## orthorhombic TiSiO₄ (No. 65)
PET-MAD-S 1.6+D3(BJ) (machine-learned potential) results
volume of the conventional unit cell: 108.0 Å³
number of atoms in the cell: 12

## SbTe2 (C2/m)
r2SCAN+rVV10 results
volume of the conventional unit cell: 425.4 Å³
number of formula units Z: 4
volume per atom: 35.45 Å³

## tetragonal cadmium zinc sulfide CdZnS₂ (No. 115)
GGA-PBE results
cell volume: 91.92 Å³
number of atoms in the cell: 4
volume per atom: 22.98 Å³

## monoclinic Ba₃SrAg₄P₂As₂ (No. 8)
GGA-PBEsol results
cell volume V: 605.8 Å³
number of formula units Z: 2
volume per atom: 25.24 Å³

## monoclinic strontium molybdenum fluoride SrMoF₆ (No. 12)
GGA-PBEsol results
cell volume (16 atoms): 229.3 Å³

## orthorhombic La₂Cu₂AlGa₅ intermetallic (No. 38)
HSE results
unit cell volume (20 atoms): 386.9 Å³

## α-SrSiO₃
r2SCAN+rVV10 results
unit cell volume (Z = 12): 883.2 Å³
volume per atom: 14.72 Å³

## monoclinic K₃Bi₂SbSe₆ (No. 12)
r2SCAN+rVV10 results
volume of the unit cell (Z = 2): 710.6 Å³

## Ti3Cu2AgS8 (R-3m)
GGA-PBEsol results
volume of the conventional unit cell (hexagonal axes): 741.0 Å³
number of atoms in the cell: 42

## Ta8Cd (I4/mmm)
PET-OMat-S (machine-learned potential) results
volume of the unit cell: 333.7 Å³
number of atoms in the cell: 18

## rhombohedral FeCoPt₂ intermetallic (No. 160)
MACE-MPA-0 (machine-learned potential) results
unit cell volume (hexagonal axes, Z = 3): 166.8 Å³

## monoclinic MgCd₂STe₂ (No. 8)
r²SCAN results
unit cell volume (Z = 2): 371.8 Å³

## tetragonal Zn₅TeSe₄ (No. 119)
HSE06+D3 results
unit cell volume: 464.8 Å³
number of formula units Z: 2

## Sc2CI2 (P-3m1)
LDA results
volume of the conventional unit cell: 108.8 Å³
number of atoms in the cell: 5

## rhombohedral lanthanum yttrium gallium oxide La₇Y₂₄GaO₄₈ (No. 148)
HSE results
unit cell volume (hexagonal axes, 240 atoms): 3689 Å³

## orthorhombic TiTa₂Co₃Si₂P (No. 44)
r2SCAN+rVV10 results
unit cell volume (18 atoms): 253.6 Å³

## orthorhombic Fe₂SeTe (No. 59)
SevenNet-0 (machine-learned potential) results
remark: doubtful: it relaxed to a cell whose proportions differ from the given one's by over 8%
volume of the conventional unit cell: 133.5 Å³
number of formula units Z: 2

## tetragonal Ba₄SbTe₂Cl (No. 139)
HSE results
cell volume V (16 atoms): 677.7 Å³

## elpasolite Cs₂LiLaCl₆
PET-OMAD-S (machine-learned potential) results
unit cell volume (40 atoms): 1190 Å³
volume per atom: 29.74 Å³

## rhombohedral Li₂ZrTeO₆ (No. 146)
r²SCAN results
cell volume (hexagonal axes, 30 atoms): 321.3 Å³
volume per atom: 10.71 Å³

## LaSb (P4/mmm)
GGA-PBEsol results
volume of the conventional unit cell (2 atoms): 57.98 Å³

## tetragonal ZnInGa₅ intermetallic (No. 123)
r²SCAN results
cell volume V (7 atoms): 135.5 Å³

## orthorhombic Au₈Ag₃Ga₂ intermetallic (No. 65)
r²SCAN results
conventional cell volume: 488.8 Å³
number of atoms in the cell: 26

## monoclinic yttrium copper oxide YCu₂O₄ (No. 15)
r2SCAN+U results
unit-cell volume (28 atoms): 304.4 Å³
volume per atom: 10.87 Å³

## 3R-TaSe₂ (No. 160)
r2SCAN+D3(BJ) results
unit cell volume (hexagonal axes, 9 atoms): 198.6 Å³

## rhombohedral titanium nickel sulfide Ti₃NiS₆ (No. 148)
GGA-PBEsol results
conventional cell volume (hexagonal axes): 479.8 Å³
number of atoms in the cell: 30
volume per atom: 15.99 Å³

## B2 RuTi
PET-OMAD-S (machine-learned potential) results
unit cell volume: 28.21 Å³
number of formula units Z: 1

## hexagonal WSi₂
r²SCAN results
cell volume V (Z = 3): 120.2 Å³

## BaCa2Sb2 (P-3m1)
PET-OMAD-S (machine-learned potential) results
unit cell volume: 187.8 Å³
number of formula units Z: 1

## tetragonal strontium cadmium phosphide SrCd₇P (No. 107)
r²SCAN results
volume of the conventional unit cell (Z = 2): 414.4 Å³

## rhombohedral BeZnSeTe (No. 160)
r²SCAN results
cell volume (hexagonal axes): 272.1 Å³
number of formula units Z: 3

## rhombohedral Hg₄STe₃ (No. 160)
Stillinger-Weber (force field) results
unit-cell volume (hexagonal axes): 750.7 Å³
number of formula units Z: 3